| formula | space group | method | remark | result |
|---|---|---|---|---|
| monoclinic MgAg$_{6}$Ga$_{2}$ | C2/m | DFT-r2SCAN | - | reflectance at a wavelength of 450 nm 67 %; reflectance at a wavelength of 550 nm 71 %; reflectance at a wavelength of 633 nm 74 %; reflectance at a wavelength of 650 nm 75 % |
| monoclinic LaAg$_{2}$In$_{3}$ | C2/m | DFT-r2SCAN | - | calculated energy band gap 0.00 eV |
| orthorhombic Ta$_{3}$CAs | Cmcm | DFT-r2SCAN | - | EFG tensor eigenvalue V$_{zz}$ for C -1.21 ×10²¹ V/m²; EFG asymmetry parameter η at the C site 0.03; EFG tensor eigenvalue V$_{zz}$ for As -6.01 ×10²¹ V/m²; EFG asymmetry parameter η at the As site 0.51; magnitude of C$_{Q}$(As) 45.2 MHz; highest As NQR frequency 23.6 MHz |
| tetragonal Ba$_{2}$Pd$_{4}$PtSn$_{3}$ | P$\bar{4}$m2 | DFT-r2SCAN | - | unscreened Drude ħω_p 4.41 eV; minimum unscreened plasma energy over polarizations 2.70 eV; lowest plasmon energy 11.23 eV; negative of the ratio of the real to the imaginary part of the permittivity at 633 nm 0.39; solar absorptance at zero transmittance 39 %; daylight transmission at 10 nm thickness 38 % |
| Au2InBi | P-6m2 | DFT-PBEsol | - | volume per atom 23.5 Å^3/atom |
| amorphous Ti78Zr22 oxide | - | r2SCAN+rVV10 | a learned potential made the glass | phonon heat capacity C$_{v}$(100 K) in the harmonic approximation 0.219 J/(g K); phonon heat capacity C$_{v}$(150 K) in the harmonic approximation 0.358 J/(g K); phonon heat capacity C$_{v}$(200 K) in the harmonic approximation 0.468 J/(g K); phonon heat capacity C$_{v}$(250 K) in the harmonic approximation 0.552 J/(g K); phonon heat capacity C$_{v}$(300 K) in the harmonic approximation 0.613 J/(g K); phonon heat capacity C$_{v}$(400 K) in the harmonic approximation 0.692 J/(g K) |
| orthorhombic CuAuIn$_{2}$S$_{4}$ | Fmm2 | DFT-r2SCAN | - | Froehlich coupling parameter of the electron polaron 0.569; polaron binding energy for electrons 13 meV; electron polaron effective mass 0.24 mₑ; α$_{h}$ 1.63; E$_{b}$ (hole polaron) 38 meV; m$_{pol}$ (holes) 2.4 mₑ |
| weberite-type Ag$_{2}$MgInF$_{7}$ | - | DFT-r2SCAN | - | magnitude of C$_{Q}$(In) 100 MHz; highest In NQR frequency 16.4 MHz |
| orthorhombic Li$_{2}$In$_{3}$Ge$_{3}$ | Imm2 | DFT-r2SCAN | - | volume per atom 23.0 Å^3/atom |
| triclinic C$_{16}$H$_{28}$Co$_{2}$N$_{2}$O$_{22}$P$_{4}$ | P$\bar{1}$ | r2SCAN+rVV10 | - | energy above the convex hull 158 meV atom⁻¹; cohesive energy E$_{c}$ 4.74 eV per atom; mass density 2.08 g/cc |
| hexagonal Y$_{3}$IrAg$_{2}$In$_{3}$ | P$\bar{6}$2m | DFT-r2SCAN | - | K$_{0}$ 86 GPa |
| trigonal Cd$_{2}$Ru(CN)$_{6}$ (cadmium hexacyanoruthenate(II)) | P$\bar{3}$1m | DFT-r2SCAN | - | electron occupation of the 2p subshell per nitrogen atom 3.9; DOS-weighted average of E − E$_{VBM}$ over occupied N 2p states -3.52 eV |
| monoclinic CaAl$_{2}$O$_{4}$ (monocalcium aluminate) | P2$_{1}$/m | mBJ | - | hole conductivity effective mass (directional harmonic mean) 1.327 mₑ; median energy of optical transitions 14.51 eV |
| cubic K$_{4}$LiCu$_{3}$F$_{12}$ | Im$\bar{3}$m | DFT-r2SCAN | - | magnetization M 0.00 μB/atom |
| LaCoO3 | P4/mbm | WC | - | DOS within ~0.2 eV of E$_{F}$ 0.823 states/eV per atom; DOS spin polarization near E$_{F}$ -78.03 %; maximum atom-resolved spin moment 1.289 μB |
| orthorhombic V$_{12}$FeGe$_{3}$ | Pmmm | DFT-r2SCAN | - | mass density 7.03 g/cc |